{"formula": "Cu2Si", "sg": "Cmcm", "xc": "HSE06", "cell volume V (Z = 4) [Å³]": 147.7}
{"formula": "Ca2InO6Ru", "sg": "C2/m", "xc": "r2SCAN", "cell volume V [Å³]": 246.0, "number of atoms in the cell": 20}
{"formula": "Bi2O2Se", "sg": "Fmmm", "xc": "PBEsol", "cell volume V [Å³]": 364.7, "number of atoms in the cell": 20}
{"formula": "AlAsC2W4", "sg": "P-6m2", "xc": "r2SCAN", "cell volume V (Z = 1) [Å³]": 107.2, "volume per atom [Å³]": 13.39}
{"formula": "AsBi2Ga4P", "sg": "Cm", "xc": "PBEsol", "cell volume V [Å³]": 420.7, "number of formula units Z": 2, "volume per atom [Å³]": 26.29}
{"formula": "O4PtS", "sg": "I-4", "xc": "r2SCAN", "cell volume V (Z = 2) [Å³]": 146.5, "volume per atom [Å³]": 12.21}
{"formula": "galena (PbS)", "sg": "Fm-3m", "xc": "r²SCAN+rVV10", "cell volume V (8 atoms) [Å³]": 209.8, "volume per atom [Å³]": 26.22}
{"formula": "GaMnSc2", "sg": "P4/mmm", "xc": "MACE-MPA-0 (machine-learned potential)", "cell volume V (Z = 1) [Å³]": 72.81}
{"formula": "Ca2TiTaO6", "sg": "I4/m", "xc": "PBE", "cell volume V [Å³]": 241.0, "number of atoms in the cell": 20, "volume per atom [Å³]": 12.05}
{"formula": "D022 Al3Ti", "xc": "PBEsol", "cell volume V [Å³]": 124.3, "number of formula units Z": 2}
{"formula": "AlInSb2", "sg": "C2", "xc": "PET-OMAD-S (machine-learned potential)", "cell volume V [Å³]": 253.8, "number of formula units Z": 2}
{"formula": "Ag2EuLi3", "sg": "P6/mmm", "xc": "r2SCAN", "cell volume V (6 atoms) [Å³]": 125.8}
{"formula": "ordered Mg0.75Zn0.25Se0.25Te0.75", "sg": "R3m", "xc": "r²SCAN+D3(BJ)-ATM", "cell volume V (hexagonal axes, 24 atoms) [Å³]": 721.8}
{"formula": "MnNi8Sc3", "sg": "R3m", "xc": "r2SCAN", "cell volume V (hexagonal axes) [Å³]": 469.8, "number of formula units Z": 3, "volume per atom [Å³]": 13.05}
{"formula": "MoSSe", "sg": "P-3m1", "xc": "HSE06+D3", "cell volume V (6 atoms) [Å³]": 107.2, "volume per atom [Å³]": 17.87}
{"formula": "Li3Lu3SnGe2", "sg": "P-62m", "xc": "r2SCAN", "cell volume V [Å³]": 178.7, "number of formula units Z": 1}